Formula & Symmetry & Functional & Result \\
\hline
Ag3AlGa2O6 & C2/m & MS-PBEl & volume of the unit cell (Z = 2) 285.8 Å³ \\
cubic Ca$_2$HfFeO$_6$ & Fm-3m & CHGNet 0.3.0 (machine-learned potential) & volume of the unit cell 500.5 Å³; number of formula units Z 4; volume per atom 12.51 Å³ \\
CaCu6Ge2 & P4/mmm & DFT-r2SCAN & volume of the unit cell (9 atoms) 132.5 Å³ \\
tetragonal SrAu$_2$ZnGa & I-4m2 & PET-OMat-S (machine-learned potential) & volume of the unit cell (10 atoms) 222.8 Å³ \\
Hf3ZrTi2N6 & C2/m & DFT-PBEsol & volume of the unit cell 259.9 Å³; number of formula units Z 2 \\
monoclinic ordered Mg$_{0.5}$Cd$_{0.5}$Te$_{0.25}$S$_{0.75}$ & C2 & HSEsol & volume of the unit cell (16 atoms) 409.6 Å³ \\
cubic IrSi & Pm-3m & DFT-r2SCAN & volume of the unit cell 26.61 Å³; number of formula units Z 1 \\
orthorhombic Zr$_{31}$AgGa$_{16}$ & Fmm2 & DFT-r2SCAN & volume of the unit cell 3892 Å³; number of atoms in the cell 192; volume per atom 20.27 Å³ \\
W2GeSiO8 & Cmm2 & DFT-PBEsol & volume of the unit cell (24 atoms) 235.7 Å³; volume per atom 9.820 Å³ \\
CuPTe2 & R-3m & DFT-PBEsol & volume of the unit cell (hexagonal axes) 250.6 Å³; number of formula units Z 3; volume per atom 20.88 Å³ \\
monoclinic Sc$_5$GaN$_6$ & P2/m & DFT-HSE06 & volume of the unit cell 132.1 Å³; number of atoms in the cell 12 \\
cubic PdCu$_4$Sb & F-43m & DFT-r2SCAN & volume of the unit cell (Z = 4) 331.2 Å³ \\
hexagonal CaAgAs & P6$_3$/mmc & DFT-PBEsol & volume of the unit cell 130.0 Å³; number of formula units Z 2; volume per atom 21.67 Å³ \\
orthorhombic Zr$_3$NiGe$_2$Si$_2$ & Pmm2 & DFT-r2SCAN & volume of the unit cell (Z = 1) 137.6 Å³ \\
rhombohedral SiGe & R3m & DFT-PBEsol & volume of the unit cell (hexagonal axes) 514.7 Å³; number of formula units Z 12 \\
tetragonal SrPbSe$_2$ & P4/mmm & r²SCAN+rVV10 & volume of the unit cell 118.7 Å³; number of formula units Z 1 \\
rhombohedral InGa$_5$Al$_2$P$_8$ & R3m & DFT-r2SCAN & volume of the unit cell (hexagonal axes) 1008 Å³; number of formula units Z 3 \\
Mg6PtAu & R-3m & DFT-r2SCAN & volume of the unit cell (hexagonal axes, Z = 3) 430.8 Å³ \\
orthorhombic Ta$_2$NbCo$_6$Cu$_3$ & Immm & DFT-HSE06 & volume of the unit cell 290.5 Å³; number of atoms in the cell 24; volume per atom 12.10 Å³ \\
cubic MgPd$_2$Sn & Fm-3m & DFT-PBEsol & volume of the unit cell (16 atoms) 263.0 Å³ \\
tetragonal ordered Ta$_2$Ga$_{0.5}$Al$_{0.5}$ & P4/mcc & DFT-r2SCAN & volume of the unit cell (12 atoms) 202.9 Å³ \\
rhombohedral Rb$_2$BaSi$_2$Te$_2$O$_{12}$ & R-3 & r²SCAN+rVV10 & volume of the unit cell (hexagonal axes, Z = 3) 807.7 Å³; volume per atom 14.17 Å³ \\
ScPdIn & Cmcm & DFT-PBEsol & volume of the unit cell 223.0 Å³; number of formula units Z 4 \\
monoclinic V$_6$CoIr$_5$ & C2/m & DFT-r2SCAN & volume of the unit cell (Z = 2) 323.0 Å³ \\
NdAlGe & I41md & RPBE & volume of the unit cell 276.4 Å³; number of formula units Z 4 \\
orthorhombic Pt$_2$GeSn & Amm2 & PET-OMat-S (machine-learned potential) & volume of the unit cell 155.4 Å³; number of formula units Z 2 \\
monoclinic ZrGeO$_4$ & P2$_1$/c & DFT-r2SCAN & volume of the unit cell 132.2 Å³; number of atoms in the cell 12; volume per atom 11.02 Å³ \\
NbRu2Al & P4/mmm & DFT (LDA) & volume of the unit cell (Z = 1) 56.18 Å³ \\
Ag2ZnSnS3Se & Cm & DFT-r2SCAN & volume of the unit cell 378.9 Å³; number of atoms in the cell 16; volume per atom 23.68 Å³ \\
rhombohedral CdZnO$_2$ & R3m & MACE-MPA-0+D3(BJ) (machine-learned potential) & volume of the unit cell (hexagonal axes) 170.8 Å³; number of formula units Z 3 \\
triclinic CaF$_2$·5H$_2$O & P1 & r²SCAN+D3 & volume of the unit cell (18 atoms) 159.7 Å³ \\
L10 PtFe & P4/mmm & EAM (force field) & volume of the unit cell (2 atoms) 25.69 Å³ \\